DFT results

Task: estimate the r2SCAN meta-GGA result for tetragonal TiPt7Ge2 [I4/mmm].
Answer: shear modulus of elasticity 72.5 GPa, Young modulus 195 GPa, lateral contraction ratio ν 0.35, density 16.2 g/cm^3, hydrostatic bulk modulus 213 GPa and universal anisotropy index A^U 0.70

Q: What does r2SCAN meta-GGA give for GdMgGa [P-62m]?
A: The shear modulus of elasticity is 49 GPa and the Young modulus is 116 GPa.

Task: estimate the r2SCAN meta-GGA result for tetragonal ordered Cs0.5Rb0.5InPb [P4mm].
Answer: shear modulus of elasticity 8.2 GPa, Young modulus 20.8 GPa, lateral contraction ratio ν 0.27, density 6.10 g/cm^3, hydrostatic bulk modulus 14.3 GPa and universal anisotropy index A^U 1.4

Q: What does r2SCAN meta-GGA give for tetragonal Pt2NiIn [P4/mmm]?
A: The shear modulus of elasticity is 78.7 GPa, the Young modulus is 209 GPa, the lateral contraction ratio ν is 0.33, the density is 15.4 g/cm^3, the hydrostatic bulk modulus is 199 GPa and the universal anisotropy index A^U is 0.49.

Q: What does r2SCAN meta-GGA give for KPd5Ge3 [Cmcm]?
A: The shear modulus of elasticity is 34 GPa and the Young modulus is 92 GPa.

Q: What does DFT (PBEsol) give for Ni5Ir3 [Cmmm]?
A: The shear modulus of elasticity is 132 GPa and the Young modulus is 343 GPa.

Task: estimate the r2SCAN meta-GGA result for hexagonal Sc3Ag3Ge2Si [P-62m].
Answer: shear modulus of elasticity 64.2 GPa, Young modulus 160 GPa, lateral contraction ratio ν 0.25, density 6.45 g/cm^3, hydrostatic bulk modulus 105 GPa and universal anisotropy index A^U 0.05

Q: What does r2SCAN meta-GGA give for Ti2CoRhBi2 [Pm]?
A: The shear modulus of elasticity is 52.1 GPa, the Young modulus is 138 GPa, the lateral contraction ratio ν is 0.33, the density is 9.82 g/cm^3, the hydrostatic bulk modulus is 136 GPa and the universal anisotropy index A^U is 0.11.

Q: What does r2SCAN meta-GGA give for triclinic ordered Mn2Ga0.5Al0.5 [P-1]?
A: The shear modulus of elasticity is 56.2 GPa, the Young modulus is 138 GPa, the lateral contraction ratio ν is 0.23, the density is 6.09 g/cm^3, the hydrostatic bulk modulus is 84.0 GPa and the universal anisotropy index A^U is 2.5.

Task: estimate the r2SCAN meta-GGA result for monoclinic Ti2Nb3Mo2 [C2/m].
Answer: shear modulus of elasticity 38.6 GPa, Young modulus 108 GPa, lateral contraction ratio ν 0.40, density 7.97 g/cm^3, hydrostatic bulk modulus 172 GPa and universal anisotropy index A^U 0.82

Q: What does r2SCAN meta-GGA give for Sr4MgZn2 [R-3m]?
A: The shear modulus of elasticity is 9.7 GPa, the Young modulus is 24.9 GPa, the lateral contraction ratio ν is 0.29, the density is 3.37 g/cm^3, the hydrostatic bulk modulus is 19.7 GPa and the universal anisotropy index A^U is 0.78.

Q: What does r2SCAN meta-GGA give for trigonal BaGeIrO6 [P312]?
A: The shear modulus of elasticity is 43.3 GPa, the Young modulus is 114 GPa, the lateral contraction ratio ν is 0.32, the density is 6.30 g/cm^3, the hydrostatic bulk modulus is 101 GPa and the universal anisotropy index A^U is 1.2.